First-principles data

Calculations on TiAuGeSi (P4/nmm) with r2SCAN meta-GGA yield a R at 589 nm of 60.87 %, a n(193 nm) of 1.336 and an extinction coefficient k at 193 nm of 2.365. With r2SCAN meta-GGA, we obtain for Pd$_2$Cu$_2$Sn (C2/m) ((001)-plane biaxial strain: +3%, cell clamped out of plane) a R at 589 nm of 56.35 %, a n(589 nm) of 1.680, an extinction coefficient k at 589 nm of 2.866, a n(193 nm) of 1.439 and an extinction coefficient k at 193 nm of 1.784.